Y3BSe2 (Fddd); r2SCAN; energy above the convex hull 15 meV atom⁻¹; cohesive energy of the solid 5.50 eV per atom; density of states at the Fermi energy 0.16 per eV per atom; bare linear specific-heat coefficient γb 2.28 mJ/(mol K²); calculated density 5.31 g/cm3
orthorhombic Cu3RhLa4 (Pmm2); PBEsol+DMFT; Sommerfeld coefficient γ 15.696 mJ/(mol K²)
non-crystalline AlOxNy (N/(N+O) = 0.4); r2SCAN+rVV10 (remark: a learned potential made the glass); vibrational entropy S_vib at 300 K 1.48 k_B per atom; zero-point energy 93.1 meV atom⁻¹
orthorhombic RbPO2F2 (Pnma); r2SCAN; heat capacity Cv at 50 K 49.8 J/(mol K); heat capacity Cv at 100 K 70.8 J/(mol K); heat capacity Cv at 200 K 94.2 J/(mol K); heat capacity Cv at 298 K 109.8 J/(mol K); heat capacity Cv at 600 K 133.2 J/(mol K); heat capacity Cv at 1000 K 142.8 J/(mol K)